First-principles data

Compound, Space group, System, measured, Method, Remark, Result
CdHgTe2, #60, -, -, r2SCAN+rVV10 shifted to the HSE06 gap, -, calculated E_onset − E_g 0.62 eV; absorption threshold for vertical transitions at α = 10 μm⁻¹ 2.56 eV; α_direct at λ = 589 nm 0.94 per μm; ideal PCE at 0.5 μm absorber thickness (direct transitions only) 16.5 %
KS2Y, #166, -, -, r2SCAN+rVV10, -, square root of the per-axis mean-square displacement (MSD) of K at 298 K 0.118 Å; square root of the per-axis mean-square displacement (MSD) of Y at 298 K 0.085 Å; square root of the per-axis mean-square displacement (MSD) of S at 298 K 0.090 Å
Nb2W5, #166, "(0001) surface plane, 19.3 Å thick", -, HSE06, doubtful: it includes the strain energy of another functional's geometry, γ_surf 3.82 J/m2
CsF6LiPb, #149, -, -, PBEsol, without LO-TO splitting, highest optical phonon frequency at Γ 488 cm^-1
Al4LaRhSi2, #123, -, -, r2SCAN, -, modulus of elasticity in shear 57.3 GPa; Young's modulus E 146 GPa; Poisson's ratio ν 0.27; D_calc 4.64 g/cc; K 106 GPa; universal elastic anisotropy index 0.30
Ag2CaF8Ir, #10, -, -, r2SCAN, -, D_calc 5.96 g/cc
H13LiMg4Os2, #194, "Sc atom occupying a Mg lattice site (Sc_Mg), 4f position (1/3, 2/3, 0.55), host decomposition products as chemical reservoirs", -, r2SCAN with HSE06 band edges, further charges may be stable, charge-state +1 formation energy (E_F at the VB maximum) -2.65 eV; charge-state -1 formation energy (E_F at the VB maximum) 5.61 eV
AgO2Sc, #194, -, -, "PBEsol, with HSE06's band energies", -, "acoustic-phonon contribution to the hole resistivity, to the nearest 5% 10 %; hole transport relaxation time τ_h 10 fs; mobility of holes in the c direction for tetragonal, trigonal or hexagonal symmetry 4 cm2/V·s; hole mobility along the highest-mobility axis (full matrix elements) 10 cm2/V·s; abs(S) at n_h = 10¹⁸ cm⁻³ (same model) 670 μV K⁻¹; hole DOS effective mass from the HSE06 band structure 7.19 m_0"
O24Re4Sr11, #88, -, -, HSE06, -, maximum absolute local magnetic moment on Re (atomic-sphere integration) 0.41 Bohr magnetons
Cl8KNb3, #156, -, -, r2SCAN+rVV10, -, formation energy per atom -1.66 eV per atom
CaSO4, P6222, electrons, -, HSE06 + spin-orbit coupling, -, (S²σ/τ)_max at room temperature 3.3 ×10¹⁰ W/(m K² s); (S²σ/τ)_max at T = 600 K 9.0 ×10¹⁰ W/(m K² s); (S²σ/τ)_max at T = 900 K 16 ×10¹⁰ W/(m K² s)
Cr6AlGe, Pm-3, -, -, PBEsol, -, DOS within ~0.4 eV of E_F 0.692 states/eV per atom
Fe4GaZr, #216, -, -, r2SCAN, -, plasma energy ħω_p 3.31 eV; rms electron group velocity at E_F 2.43 ×10⁵ m/s; ρ_0 × λ 13.0 ×10⁻¹⁶ Ω m²; transport spin polarisation 41 %
Ba2HoInSe5, Cmc21, -, -, r2SCAN+rVV10, -, elastic tensor component C44 20.5 GPa; elastic tensor component C55 34.1 GPa; elastic tensor component C66 26.0 GPa
Ga2S3, #8, -, -, r2SCAN, -, Fröhlich effective mass for holes 2.3 m_0; electron Fröhlich mass 0.37 m_0
LaPt2SbSn, #129, -, -, r2SCAN, -, Re ε_r at 633 nm wavelength 2.9; imaginary part of the dielectric function at 633 nm 15
ZrSn3SSe7, P3m1, -, -, r2SCANh, -, calculated band gap 1.18 eV
Al3Mn4V2, #164, -, -, r2SCAN, -, mean net atomic charge of V from Bader analysis 0.52 e; mean net atomic charge of Mn from Bader analysis -0.50 e; mean net atomic charge of Al from Bader analysis 0.32 e
Ti4MoN4, I4/m, -, -, vdW-DF-cx, -, DOS within ~0.2 eV of E_F 0.316 states/eV per atom
Al5C3N, #194, -, -, r2SCAN, -, gravimetric heat capacity at constant volume (298 K) 0.787 kJ/(kg K)
CCu3, #167, -, -, PET-OMat-S (machine-learned potential), -, cell volume per atom 11.5 Å³ per atom
K2O5Si2, #9, "N atom occupying an O lattice site (N_O), at (0.18, 0.17, 0.32) on Wyckoff site 4a, growth optimized to form this defect", -, r2SCAN with HSE06 band edges, further charges may be stable, charge-state 0 formation energy (E_F at the VB maximum) 2.18 eV; charge-state -1 formation energy (E_F at the VB maximum) 4.62 eV
CrSbSe3, P21/m, at 600 K, -, r2SCAN+rVV10, -, "median phonon group velocity (heat-carrying modes, κ_max direction) 1.6 km s⁻¹; median lifetime of phonons carrying heat along the best-conducting direction 10 ps"
Ag3SbS3, P21/c, -, "Ag3SbS3 (pyrargyrite): refractive index = 3.084 (at 671 nm, in the basal plane, Li line)", r2SCAN shifted to the HSE06 gap, -, index of refraction at 589 nm for light polarized 9° from the c-axis 3.16; refractive index at 589 nm nearly normal to the bc plane 3.19; refractive index n_b at 589 nm 3.22
MgNi2-type NbZn2, -, -, -, r2SCAN, -, electron–phonon coupling constant λ 0.20; relative contribution of the three lowest phonon branches to λ 4 %; superconducting transition temperature 0.00 K; anisotropic T_c 0.00 K; Sommerfeld constant γ including the electron-phonon factor (1 + λ) 2.2 mJ/(K² mol of formula units); DOS at E_F summed over both spin channels 0.26 per eV per atom
Al8Mn4Pr, #139, -, -, r2SCAN, -, mean net atomic charge of Pr from Bader analysis 1.30 e; mean net atomic charge of Mn from Bader analysis -0.94 e; mean net atomic charge of Al from Bader analysis 0.31 e
SnVZr, #129, -, -, r2SCAN, -, minimum vanadium–tin bond distance d_min 2.78 Å; minimum zirconium–tin bond distance d_min 2.92 Å
FeGe3, #2, -, -, r2SCAN, -, Fe 3d PDOS at E_F (states/eV/Fe atom) 0.50; Ge 4s PDOS at E_F (states/eV/Ge atom) 0.029; Ge 4p PDOS at E_F (states/eV/Ge atom) 0.12
CoLiSiZr, #131, -, -, HSE06, -, maximum spin magnetic moment on a single atom 1.452 Bohr magnetons
O3PRb, #62, (001) surface plane, -, r2SCAN+rVV10, -, E_vac − E_VBM 6.35 eV
LaCu2Ga, R-3m, -, -, MACE-MPA-0 (machine-learned potential), -, B_0 64 GPa
FeRhSn4, I422, -, -, r2SCAN, -, Fermi-level density of states g(E_F) in the presence of SOC 0.53 per eV per atom